We ran r2SCAN+rVV10 on hexagonal Sb₂Te (remark: metallic, and in good metals electrons carry most of the heat) and found that its bulk-to-shear modulus ratio is 1.53, its longitudinal sound velocity is 3.21 km/s, its transverse elastic wave velocity vt is 1.90 km/s, its average sound speed v_avg is 2.10 km/s, its Debye temperature TD is 198 K and its κ_min is 0.39 W m-1 K-1.
We ran r2SCAN+U on InFeSr₂O₅ (Cmc2₁, orthorhombic) and found that its electron effective mass along the a axis is 10 m₀, its conduction-band effective mass along b is 15 m₀ and its effective electron mass in the c direction is 22 m₀.
We ran DFT (r2SCAN) on Fe3Ni7Pd2 (C2/m) and found that its orbital-resolved DOS at EF for Fe 3d (eV⁻¹ per Fe atom) is 0.55, its orbital-resolved DOS at EF for Ni 3d (eV⁻¹ per Ni atom) is 0.97 and its orbital-resolved DOS at EF for Pd 4d (eV⁻¹ per Pd atom) is 0.34.
We ran r2SCAN+rVV10 on a Pnma MoGe₂(100)/C2/m MgV₂O₆(101̄) junction (remark: this method failed a lab check: work of separation) and found that its ideal work of separation (W_sep) is 1.22 J m-2.
We ran DFT (LDA) on Mg₃GeO (Imma, orthorhombic) and found that its mean density of states in a window of roughly ±0.4 eV centred on EF is 0.111 states/eV per atom.
When Ti₂NaCs₃Cl₉ (C2/m, monoclinic) is calculated with hybrid DFT (HSE06), the calculated band gap is 0.00 eV.
We ran DFT (r2SCAN) on Fe₃MnNb₂ (P6₃/mmc, hexagonal) and found that its elastic constant C11 is 303 GPa, its elastic constant C12 is 107 GPa, its elastic constant C13 is 86.2 GPa, its elastic constant C33 is 310 GPa and its elastic constant C44 is 75.4 GPa.
When Cd₆S₃Se₂Te (R3m, rhombohedral) is calculated with DFT-PBEsol, the formation enthalpy is -0.55 eV atom⁻¹.
We ran TM on CaGeF₆ (Fm3̄m, cubic) and found that its volume per atom is 16.7 A^3/atom.
We ran LDA+U on an atomically thin sheet of NdTe₃ (Cmcm, orthorhombic) (1 layer) (remark: doubtful) and found that its mean density of states in a window of roughly ±0.2 eV centred on EF is 0.276 states/eV per atom.
We ran r2SCAN+rVV10 shifted to the HSE06 gap on GdYBr6 (C2) and found that its refractive index at 589 nm normal to the ab plane is 1.85, its refractive index na at 589 nm is 1.88 and its refractive index nb at 589 nm is 1.88.
When Ag₃Sb (Pmm2, orthorhombic) is calculated with DFT (r2SCAN), the DOS at EF is 0.28 per eV per atom.